DFT results

| compound | space group | functional | result |
|---|---|---|---|
| rock-salt GaAs | - | GFN1-xTB (tight binding) | cell volume V 157.2 Å³; number of formula units Z 4 |
| tetragonal CuAg2Co | P4mm | DFT (PBEsol) | unit cell volume 55.31 Å³; number of formula units Z 1 |